[r2SCAN] ScZn₁₁ (space group I4₁/amd, no. 141): absorption cross section per particle volume (C_abs/V) for a small sphere immersed in water, 400 to 700 nm = 7.3 μm²/μm³, absorption cross section per particle volume (C_abs/V) for a small sphere immersed in water, 700 to 1350 nm = 3.2 μm²/μm³
[r2SCAN] Sc₄Pd₃Ga₁₆ (space group P4/mmm, no. 123): absorption cross section per particle volume (C_abs/V) for a small sphere immersed in water, 400 to 700 nm = 11 μm²/μm³, absorption cross section per particle volume (C_abs/V) for a small sphere immersed in water, 700 to 1350 nm = 3.2 μm²/μm³
[r2SCAN] ScPt₂ (space group C2/m, no. 12): absorption cross section per particle volume (C_abs/V) for a small sphere immersed in water, 400 to 700 nm = 12 μm²/μm³, absorption cross section per particle volume (C_abs/V) for a small sphere immersed in water, 700 to 1350 nm = 4.6 μm²/μm³
[r2SCAN] SrLaPt₂ (space group Amm2, no. 38): absorption cross section per particle volume (C_abs/V) for a small sphere immersed in water, 400 to 700 nm = 13 μm²/μm³, absorption cross section per particle volume (C_abs/V) for a small sphere immersed in water, 700 to 1350 nm = 8.4 μm²/μm³
[r2SCAN+rVV10] CuHg₂GaSe₄ (space group I4̄2m, no. 121): absorption cross section per particle volume (C_abs/V) for a small sphere immersed in water, 400 to 700 nm = 11 μm²/μm³, absorption cross section per particle volume (C_abs/V) for a small sphere immersed in water, 700 to 1350 nm = 2.3 μm²/μm³
[r2SCAN+rVV10] Zr3Te2S4 (space group P3m1): absorption cross section per particle volume (C_abs/V) for a small sphere immersed in water, 400 to 700 nm = 14 μm²/μm³, absorption cross section per particle volume (C_abs/V) for a small sphere immersed in water, 700 to 1350 nm = 3.3 μm²/μm³
[r2SCAN] La2TiPt4Si3 (space group P-4m2): absorption cross section per particle volume (C_abs/V) for a small sphere immersed in water, 400 to 700 nm = 15 μm²/μm³, absorption cross section per particle volume (C_abs/V) for a small sphere immersed in water, 700 to 1350 nm = 7.9 μm²/μm³
[r2SCAN] Ti₁₀GaSb₆ (space group P3̄1m, no. 162): absorption cross section per particle volume (C_abs/V) for a small sphere immersed in water, 400 to 700 nm = 17 μm²/μm³, absorption cross section per particle volume (C_abs/V) for a small sphere immersed in water, 700 to 1350 nm = 5.6 μm²/μm³
[r2SCAN] Ti₃Zn₄Ga₂ (space group C2/m, no. 12): absorption cross section per particle volume (C_abs/V) for a small sphere immersed in water, 400 to 700 nm = 14 μm²/μm³, absorption cross section per particle volume (C_abs/V) for a small sphere immersed in water, 700 to 1350 nm = 5.5 μm²/μm³
[r2SCAN] Sr₂InGe₂ (space group P4/mbm, no. 127): absorption cross section per particle volume (C_abs/V) for a small sphere immersed in water, 400 to 700 nm = 18 μm²/μm³, absorption cross section per particle volume (C_abs/V) for a small sphere immersed in water, 700 to 1350 nm = 7.1 μm²/μm³
[r2SCAN] TiV₃W₄ (space group Pmmm, no. 47): absorption cross section per particle volume (C_abs/V) for a small sphere immersed in water, 400 to 700 nm = 11 μm²/μm³, absorption cross section per particle volume (C_abs/V) for a small sphere immersed in water, 700 to 1350 nm = 5.1 μm²/μm³
[r2SCAN] ZrMnGe₂ (space group P4/nmm, no. 129): absorption cross section per particle volume (C_abs/V) for a small sphere immersed in water, 400 to 700 nm = 12 μm²/μm³, absorption cross section per particle volume (C_abs/V) for a small sphere immersed in water, 700 to 1350 nm = 4.3 μm²/μm³
[r2SCAN] Sc3Al4 (space group Immm): absorption cross section per particle volume (C_abs/V) for a small sphere immersed in water, 400 to 700 nm = 17 μm²/μm³, absorption cross section per particle volume (C_abs/V) for a small sphere immersed in water, 700 to 1350 nm = 5.8 μm²/μm³
[r2SCAN] Co7Ru (space group Fm-3m): absorption cross section per particle volume (C_abs/V) for a small sphere immersed in water, 400 to 700 nm = 12 μm²/μm³, absorption cross section per particle volume (C_abs/V) for a small sphere immersed in water, 700 to 1350 nm = 3.7 μm²/μm³
[r2SCAN] B2 TiRu (space group Pm3̄m, no. 221): absorption cross section per particle volume (C_abs/V) for a small sphere immersed in water, 400 to 700 nm = 6.3 μm²/μm³, absorption cross section per particle volume (C_abs/V) for a small sphere immersed in water, 700 to 1350 nm = 2.7 μm²/μm³
[r2SCAN] α-ditantalum carbide: absorption cross section per particle volume (C_abs/V) for a small sphere immersed in water, 400 to 700 nm = 13 μm²/μm³, absorption cross section per particle volume (C_abs/V) for a small sphere immersed in water, 700 to 1350 nm = 5.1 μm²/μm³